DFT (r2SCAN) run on tetragonal BaPdSnSi2 in I4mm, +3% shear strain between [001] and [110] finished: density of states within about 0.2 eV of the Fermi level = 0.346 states/eV per atom, energy relative to the unstrained cell = 3.005 meV/atom, shear stress = 1.404 GPa
revTPSS run on hexagonal ordered Hf2Se0.5S0.5 in P-6m2 finished: density of states within about 0.2 eV of the Fermi level = 0.436 states/eV per atom
hybrid DFT (HSE06) run on tetragonal ZnSc4Zr in P4/mmm finished: density of states within about 0.2 eV of the Fermi level = 0.749 states/eV per atom
DFT-PBEsol run on tetragonal TiNiCo2 in P4/mmm, on the lattice of TiRhCo2 finished: density of states within about 0.2 eV of the Fermi level = 0.890 states/eV per atom, mean Fermi velocity = 2.361 10⁵ m/s, spin polarisation near the Fermi level = -75.08 %, shear modulus (Hill average) = 88.33 GPa, Young's modulus (Hill average) = 223.7 GPa, elastic constant C11 = 237.1 GPa